Computed values

- CuAuSe (space group No. 62): DFT-r2SCAN unit cell volume (12 atoms) 241.2 Å³
- TlAlPAs (space group Cm): DFT-r2SCAN volume of the conventional unit cell 399.3 Å³, number of atoms in the cell 16
- Bi₂NiTcO₆ (space group No. 146): r2SCAN+rVV10 conventional cell volume (hexagonal axes) 370.8 Å³, number of atoms in the cell 30
- MgSc2Al (space group Fm-3m): CHGNet 0.3.0 (machine-learned potential) cell volume V (Z = 4) 337.3 Å³
- HfTiW₄ (space group No. 216): DFT-r2SCAN unit cell volume 424.6 Å³, number of formula units Z 4
- potassium disilicate (space group No. 9): BLYP (remark: it relaxed far from the starting structure) volume of the conventional unit cell 1786 Å³, number of formula units Z 12, volume per atom 16.54 Å³
- WAu (space group No. 221): RPBE unit-cell volume 34.43 Å³, number of formula units Z 1
- In2S5 (space group P21/c): DFT-r2SCAN volume of the conventional unit cell 798.6 Å³, number of atoms in the cell 28
- Ge₃Si (space group No. 187): PET-OMat-S (machine-learned potential) volume of the unit cell 183.2 Å³, number of formula units Z 2, volume per atom 22.90 Å³
- TmMnSi (space group No. 62): DFT-PBE volume of the unit cell 213.0 Å³, number of formula units Z 4
- Ba₂SnTiO₆ (space group No. 25): SevenNet-l3i5 (machine-learned potential) cell volume 140.4 Å³, number of atoms in the cell 10
- aluminum niobate (space group No. 13): DFT-r2SCAN unit cell volume (12 atoms) 120.4 Å³
- SrPdZnAsSb (space group No. 129): MACE-MPA-0 (machine-learned potential) unit-cell volume (10 atoms) 228.5 Å³
- Al₆P₂As₃Sb (space group No. 115): DFT (LDA) cell volume 269.2 Å³, number of atoms in the cell 12
- TiTa₂Ge₂ (space group No. 127): DFT-PBEsol unit cell volume 159.6 Å³, number of atoms in the cell 10
- BaCo₂GeO₆ (space group No. 63): r2SCAN+U volume of the conventional unit cell 519.6 Å³, number of atoms in the cell 40
- TaV₄Mo (space group No. 216): DFT-r2SCAN cell volume V 348.7 Å³, number of formula units Z 4
- tetragonal KO2 (space group I4/mmm): B3LYP unit cell volume 108.9 Å³, number of atoms in the cell 6, volume per atom 18.15 Å³
- Rb₂PdBr₄Cl₂ (space group No. 139): DFT-r2SCAN volume of the unit cell 550.0 Å³, number of atoms in the cell 18, volume per atom 30.56 Å³
- ZrTiO4 (space group Pmn21): SevenNet-l3i5 (machine-learned potential) unit cell volume (12 atoms) 233.7 Å³
- Lu₆Y₆Ni₂CuGa₃Ge₆ (space group No. 11): DFT-r2SCAN cell volume V 1049 Å³, number of atoms in the cell 48
- Cu₄Ni₂Sn₃Sb₃ (space group No. 155): DFT-PBEsol cell volume V (hexagonal axes, Z = 3) 643.3 Å³
- Ca2ZrTiO6 (space group Fm-3m): PET-MAD-S 1.6 (machine-learned potential) conventional cell volume (40 atoms) 503.8 Å³
- 10H-zinc sulfide (space group No. 186): PET-MAD-S 1.6 (machine-learned potential) unit cell volume 391.7 Å³, number of atoms in the cell 20, volume per atom 19.59 Å³